Calculated properties

When Ag on Zn's site in wurtzite ZnO [P63mc] is calculated with HSE06, the (0/+1) thermodynamic transition level above the valence band edge is 0.34 eV, the (0/+1) thermodynamic transition level below the conduction band edge is 2.19 eV, the (-1/0) thermodynamic transition level above the valence band edge is 1.13 eV and the (-1/0) thermodynamic transition level below the conduction band edge is 1.39 eV. In experiments on ZnO (P63mc), the defect level above the valence band is 0.2 eV (for Ag, acceptor, photoluminescence) and the defect level below the conduction band is 0.23 eV (for Ag, acceptor, Zn site). When Cu on Zn's site in CuZn2InSe4 [I-42m] is calculated with r2SCAN with HSE06 band edges, the (-1/0) thermodynamic transition level above the valence band edge is 0.68 eV and the (-1/0) thermodynamic transition level below the conduction band edge is 0.76 eV. When Li on Cd's site in CdPdF6 [R-3] is calculated with r2SCAN with HSE06 band edges (remark: further charges may be stable), the (-1/0) thermodynamic transition level above the valence band edge is 1.36 eV and the (-1/0) thermodynamic transition level below the conduction band edge is 2.72 eV. We ran r2SCAN+rVV10 with HSE06 band edges on Zr_La in La₃Cu₃Bi₄ [I4̄3d] and found that its (0/+1) thermodynamic transition level above the valence band edge is 0.53 eV and its (0/+1) thermodynamic transition level below the conduction band edge is 0.01 eV.